DFT results

- TiCl2F (I41md): r2SCAN+U+rVV10 volume of the unit cell 364.3 Å³, number of atoms in the cell 16, volume per atom 22.77 Å³
- NdCrB4 (Pbam): PBE volume of the unit cell (24 atoms) 250.3 Å³, volume per atom 10.43 Å³
- Pb3Si5 (P3m1): PET-MAD-S 1.6 (machine-learned potential) volume of the conventional unit cell (Z = 1) 214.2 Å³, volume per atom 26.77 Å³
- NbHfKN3 (P4/nmm): r2SCAN volume of the unit cell (Z = 2) 176.6 Å³
- Cu2Te3 (C2/m): HSE06 volume of the unit cell 479.2 Å³, number of formula units Z 4
- AlIn3N4 (Cm): PBEsol cell volume V (16 atoms) 224.8 Å³
- antiperovskite InMn3C (Pm-3m): SevenNet-l3i5 (machine-learned potential) conventional cell volume (5 atoms) 61.53 Å³
- Zn2ZrGeN4 (Pm): r2SCAN unit cell volume 189.4 Å³, number of atoms in the cell 16
- InSbTe3 (P21/m): r2SCAN+rVV10 conventional cell volume 321.9 Å³, number of atoms in the cell 10, volume per atom 32.19 Å³
- Hg3PbS4 (P-43m): r2SCAN unit-cell volume (Z = 1) 225.7 Å³, volume per atom 28.22 Å³
- ZrHf5Sc2N2 (Amm2): PET-OMat-S (machine-learned potential) volume of the unit cell 372.8 Å³, number of formula units Z 2
- Ir2PbSrO6 (Pmn21): SevenNet-l3i5 (machine-learned potential) unit cell volume 256.5 Å³, number of atoms in the cell 20, volume per atom 12.83 Å³
- Co4WTa5 (P4/mmm): MACE-MPA-0 (machine-learned potential) volume of the conventional unit cell (Z = 1) 148.0 Å³
- MgCaGe (Pnma): PBEsol unit cell volume 272.4 Å³, number of formula units Z 4, volume per atom 22.70 Å³
- In2TiMg (P4/mmm): r2SCAN+rVV10 volume of the conventional unit cell (4 atoms) 81.88 Å³
- Cu3Gd11CeSrO24 (P1): HSE06 unit-cell volume 555.2 Å³, number of atoms in the cell 40, volume per atom 13.88 Å³
- ZnPdMn (I4mm): r2SCAN conventional cell volume (6 atoms) 86.88 Å³
- NiCoMo4 (R-3m): PBE volume of the unit cell (hexagonal axes) 280.2 Å³, number of atoms in the cell 18
- FrGaTe2 (P63/mmc): r2SCAN volume of the conventional unit cell (8 atoms) 283.0 Å³
- TaCoNi (Cmcm): HSE06 unit cell volume 151.8 Å³, number of formula units Z 4
- Rh3Se8 (R-3): r2SCAN+rVV10 unit cell volume (hexagonal axes, 33 atoms) 643.8 Å³
- In4Mn8TiTa3 (Pm-3m): PET-OMat-S (machine-learned potential) unit-cell volume 238.0 Å³, number of formula units Z 1
- TcNaCl6 (R-3m): PBEsol conventional cell volume (hexagonal axes, 24 atoms) 698.1 Å³, volume per atom 29.09 Å³
- Hg2Cd2S3Se (Pm): r2SCAN conventional cell volume 213.0 Å³, number of formula units Z 1
- CdHgTe2 (P3m1): PBE unit cell volume (16 atoms) 586.1 Å³
- Rh2RuHfB (P4/mmm): PBEsol volume of the unit cell (Z = 1) 67.60 Å³
- In4CdMgSe8 (R3m): PET-OMat-S (machine-learned potential) cell volume V (hexagonal axes) 1149 Å³, number of formula units Z 3, volume per atom 27.37 Å³
- In4AlP3As2 (Imm2): MACE-MPA-0 (machine-learned potential) unit-cell volume 527.9 Å³, number of atoms in the cell 20, volume per atom 26.39 Å³
- bismuth selenide chloride (R3m): vdW-DF unit cell volume (hexagonal axes, 9 atoms) 306.8 Å³, volume per atom 34.08 Å³
- Cd2GeTe4 (I-4): r2SCAN unit cell volume 472.8 Å³, number of formula units Z 2, volume per atom 33.77 Å³
- W3BaO9 (Pmma): r2SCAN+U conventional cell volume (26 atoms) 366.1 Å³
- sodium beryllium borate fluoride (Ccc2): r2SCAN+rVV10 volume of the conventional unit cell (36 atoms) 507.2 Å³